First-principles data

* SiSe₂ [P2₁/c], substitutional Cr impurity at the Si site (site 1 of 2), 1 of 8 replaced: MACE-MPA-0+D3(BJ) (machine-learned potential) substitution energy 0.8 eV
* spessartine (Mn₃Al₂Si₃O₁₂): HSEsol (remark: in its own antiferromagnetic order) magnetic moment 0.0 μB/atom
* Hf2Te [C2/m], (20-1) surface, ending in Te over Hf and Hf: r2SCAN meta-GGA tensile surface stress averaged over directions -0.1 N/m
* Al₂TiS₄ [R3m]: r2SCAN+rVV10 (remark: the magnetic order is undecided) magnetic moment 0.2 μB/atom
* 2H-WSe₂, substitutional Ag impurity at the W site, under the most favorable growth conditions for the defect: r2SCAN+rVV10 with HSE06 band edges (remark: further charges may be stable) formation energy with Fermi level in mid gap 3.69 eV
* HfZrO4 [Pc], F on O's site next to Si on Hf's site, an ordered alloy: HSE06 hybrid DFT (remark: some electrons of F_O–Si_Hf(-3) may be the host's own; some electrons of Si_Hf(-2) may be the host's own) binding energy (positive if they attract) (F_O(-1) + Si_Hf(-2) → F_O–Si_Hf(-3)) 0.75 eV
* Au3Cu [Pm-3m], -2% biaxial strain in the (110) plane: GGA-PBEsol theoretical band gap 0.0 eV [lab value: unstrained Au3Cu (ordered L1_2, Pm-3m): band gap = 0 eV (metallic, no gap)]
* BaBi₆O₄(PO₄)₄ [P1̄]: r2SCAN meta-GGA highest polar longitudinal frequency 1115 cm-1